When monoclinic Pb2Ti3O8 (C2/m) is calculated with HSE06, the ε_∞ is 5.19, the refr. index is 2.28, the birefringence Δn is 0.110, the reflectance R (hν < E_g) is 0.152 and the electronic polarizability is 24.6 Å³ per formula unit.
When cubic Ba2TiSnO6 (Fm-3m) is calculated with r2SCAN, the magnetic moment is 0.00 μ_B/atom.
When VS2 (R3m) is calculated with r2SCAN+D3(BJ), the lowest zone-center optical phonon frequency (negative if imaginary) is 216.7 1/cm.
We ran PBEsol+DMFT on tetragonal V3Mn2Co (P4/mmm) and found that its largest long-lived d-shell local moment in the paramagnetic state is 0.704 μ_B, its max. instantaneous d moment is 1.871 μ_B and its effective mass enhancement is 1.745.
We ran r2SCAN on rhombohedral KZn2(BO3)Cl2 (R32) and found that its direction-averaged coefficient of linear thermal expansion (CLTE) at 300 K is 10.3 ppm/°C, its mean linear CTE at 300 K (full QHA) is 11.1 ppm/°C, its thermodynamic Gruneisen parameter (300 K) is 0.53, its rate of pressure rise with temperature at constant volume at 300 K is 0.82 MPa/K, its ΔV_ZP/V_static is 0.70 % of volume and its equilibrium volume at 300 K is 20.99 Å³/atom.
When alpha-SnWO4 (carriers: holes) is calculated with HSE06 with spin-orbit coupling where it matters, averaged at 300 K, over all directions, the average hole effective mass (HSE06) is 2.76 m_0.
We ran r2SCAN on cubic Pb2MnTeO6 (Fm-3m) (remark: not the ground state) and found that its ΔE_f is -1.39 eV atom⁻¹.
We ran HSE06 on hexagonal SrSnGe (P6_3/mmc) and found that its calculated band gap including spin-orbit coupling is 0.00 eV.